DFT results

crystal  symmetry  method  states at the Fermi level [per eV per atom]
Rb3Pt2O6  R-3, no. 148  r2SCAN  0.20
Sc12Ni6Si  Im-3, no. 204  r2SCAN  1.17
Sr2Pd3Al9  C2/c, no. 15  r2SCAN  0.18
LiCu3MnS4  P-43m, no. 215  r2SCAN  0.43
TaPd12In3  P4/mmm, no. 123  r2SCAN  0.34
Y4Cu5Zn3  Pm, no. 6  r2SCAN  0.64
A15 V3Sb  Pm-3n, no. 223  r2SCAN  0.42
Tl2ScPaTe4  P2/m  r2SCAN+rVV10  0.33
La2MnPt4Si3  P-4m2, no. 115  r2SCAN  0.44
Nd2Ni12P7  P-6, no. 174  r2SCAN  0.45
MgCr2Pd8  C2/m, no. 12  r2SCAN  0.78
Ca2Pt3AuSi4  P-4m2  r2SCAN  0.36
CuZn5  Amm2, no. 38  r2SCAN  0.18
koutekite (Cu5As2)  -  r2SCAN  0.30
Y8PtIn3  P63mc, no. 186  r2SCAN  0.49
Mg2Pd3Au2  C2/m, no. 12  r2SCAN  0.35
Y3AuN  Pm-3m, no. 221  r2SCAN  0.85
CaCo3Rh3As4  P-6m2, no. 187  r2SCAN  0.46
TaAu4Zn5  P4/mmm, no. 123  r2SCAN  0.28
La3FeBi  R3m, no. 160  r2SCAN+rVV10  0.79
Nb2B3  Cmcm, no. 63  r2SCAN  0.27
LaMg10Zn2  Fmmm, no. 69  r2SCAN  0.34
ordered Sr0.25Ca0.75Zn2  R3m, no. 160  r2SCAN  0.53
ScHf3  Imm2, no. 44  r2SCAN  0.63